With r2SCAN+rVV10, we obtain for Ba₂CaS₃ (space group Immm, No. 71) an elastic constant (C11) of 86.9 GPa, an elastic constant (C12) of 17.6 GPa, an elastic constant (C13) of 44.0 GPa, an elastic constant (C22) of 108 GPa, an elastic constant (C23) of 18.8 GPa and an elastic constant (C33) of 91.6 GPa.
With r2SCAN, we obtain for LiCo₂Ni₂ (space group I4/mmm, No. 139) (elements: metals) an energy of the cheapest swap of two unlike atoms of -0.01 eV.